Calculated properties

[r2SCAN+U] Nb2NiO6 (space group P321, No. 150): phonon contribution to the entropy (T = 50 K) = 6.3 J/(mol K), phonon contribution to the entropy (T = 100 K) = 31.5 J/(mol K), phonon contribution to the entropy (T = 200 K) = 97.2 J/(mol K), phonon contribution to the entropy (T = 298 K) = 157.5 J/(mol K), phonon contribution to the entropy (T = 600 K) = 290.7 J/(mol K), phonon contribution to the entropy (T = 1000 K) = 399.6 J/(mol K)
[r2SCAN+U] Fe2(PO4)3 (space group R-3c): isochoric molar heat capacity at 50 K = 58 J/(mol K), isochoric molar heat capacity at 100 K = 141 J/(mol K), isochoric molar heat capacity at 200 K = 243 J/(mol K), isochoric molar heat capacity at 298 K = 298 J/(mol K), isochoric molar heat capacity at 600 K = 374 J/(mol K), isochoric molar heat capacity at 1000 K = 403 J/(mol K)
[DFT-r2SCAN] Ag8Al (space group I4/mmm, No. 139): distance to the convex hull = 24 meV atom⁻¹, cohesive energy = 2.96 eV/atom, DOS at the Fermi level = 0.27 per eV per atom, Sommerfeld parameter γ from the bare DOS at EF = 5.76 mJ/(mol K²), volumetric mass density = 9.65 g cm⁻³
[r2SCAN+rVV10] S2V (space group R-3m, No. 166): distance to the convex hull = 34 meV atom⁻¹, cohesive energy = 4.73 eV/atom, DOS at the Fermi level = 0.17 per eV per atom, Sommerfeld parameter γ from the bare DOS at EF = 1.20 mJ/(mol K²), volumetric mass density = 3.52 g cm⁻³
[DFT-r2SCAN] CoTi9W4 (space group P63/mmc, No. 194): distance to the convex hull = 70 meV atom⁻¹, cohesive energy = 5.64 eV/atom, DOS at the Fermi level = 1.05 per eV per atom, Sommerfeld parameter γ from the bare DOS at EF = 34.7 mJ/(mol K²), volumetric mass density = 8.62 g cm⁻³, ΔHf (incl. SOC) = -0.014 eV/atom
[DFT-r2SCAN] Rh2SbTe (space group P-6m2, No. 187): distance to the convex hull = 34 meV atom⁻¹, cohesive energy = 4.35 eV/atom, DOS at the Fermi level = 0.52 per eV per atom, Sommerfeld parameter γ from the bare DOS at EF = 4.88 mJ/(mol K²), volumetric mass density = 9.66 g cm⁻³, ΔHf (incl. SOC) = -0.418 eV/atom
[DFT-r2SCAN] Al3FeSi2 (space group Pbcn, No. 60): specific heat capacity at 300 K = 0.684 kJ/(kg K), Cel = 1.2 J/(mol K)
[DFT-r2SCAN] Bi2IO4Tm (space group P4/mmm, No. 123): isochoric molar heat capacity at 50 K = 56.0 J/(mol K), isochoric molar heat capacity at 100 K = 99.2 J/(mol K), isochoric molar heat capacity at 200 K = 148.8 J/(mol K), isochoric molar heat capacity at 298 K = 171.2 J/(mol K), isochoric molar heat capacity at 600 K = 191.2 J/(mol K), isochoric molar heat capacity at 1000 K = 196.8 J/(mol K)
[DFT-r2SCAN] Ga12SnY4 (space group Im-3m, No. 229): distance to the convex hull = 71 meV atom⁻¹, cohesive energy = 3.65 eV/atom, DOS at the Fermi level = 0.44 per eV per atom, Sommerfeld parameter γ from the bare DOS at EF = 17.9 mJ/(mol K²), volumetric mass density = 6.45 g cm⁻³, ΔHf (incl. SOC) = -0.483 eV/atom
[r2SCAN+U] CoGaO4Rh (space group P4122, No. 91): isochoric molar heat capacity at 50 K = 12.6 J/(mol K), isochoric molar heat capacity at 100 K = 44.1 J/(mol K), isochoric molar heat capacity at 200 K = 98.7 J/(mol K), isochoric molar heat capacity at 298 K = 129.5 J/(mol K), isochoric molar heat capacity at 600 K = 161.0 J/(mol K), isochoric molar heat capacity at 1000 K = 169.4 J/(mol K)
[DFT-r2SCAN] NiPtRuU (space group Pmmm, No. 47): distance to the convex hull = 31 meV atom⁻¹, cohesive energy = 6.04 eV/atom, DOS at the Fermi level = 0.85 per eV per atom, Sommerfeld parameter γ from the bare DOS at EF = 8.04 mJ/(mol K²), volumetric mass density = 15.83 g cm⁻³, ΔHf (incl. SOC) = -0.580 eV/atom
[r2SCAN+rVV10, harmonic] AsI2Th2 (space group R-3m, No. 166): upper limit of the r2SCAN phonon spectrum = 226 cm-1, S_vib(298 K, r2SCAN) = 226.0 J/(mol K), ω of the most imaginary phonon mode (vdW-corrected r2SCAN, negative, 0 if absent) = 0 cm-1
[DFT-r2SCAN] GeRh2SiY (space group I4mm, No. 107): distance to the convex hull = 0.0 meV atom⁻¹, cohesive energy = 5.79 eV/atom, DOS at the Fermi level = 0.47 per eV per atom, Sommerfeld parameter γ from the bare DOS at EF = 5.50 mJ/(mol K²), volumetric mass density = 7.82 g cm⁻³
[DFT-r2SCAN] BPd6 (space group Fddd, No. 70): distance to the convex hull = 0.0 meV atom⁻¹, cohesive energy = 4.60 eV/atom, DOS at the Fermi level = 0.53 per eV per atom, Sommerfeld parameter γ from the bare DOS at EF = 8.68 mJ/(mol K²), volumetric mass density = 11 g cm⁻³
[DFT-r2SCAN] OPd2Sr6 (space group P21/c, No. 14): distance to the convex hull = 57 meV atom⁻¹, cohesive energy = 3.34 eV/atom, DOS at the Fermi level = 0.32 per eV per atom, Sommerfeld parameter γ from the bare DOS at EF = 6.84 mJ/(mol K²), volumetric mass density = 4.34 g cm⁻³
[DFT-r2SCAN] AuNb5Ta2 (space group I4/mmm, No. 139): distance to the convex hull = 48 meV atom⁻¹, cohesive energy = 6.47 eV/atom, DOS at the Fermi level = 0.82 per eV per atom, Sommerfeld parameter γ from the bare DOS at EF = 15.36 mJ/(mol K²), volumetric mass density = 11.96 g cm⁻³, ΔHf (incl. SOC) = -0.053 eV/atom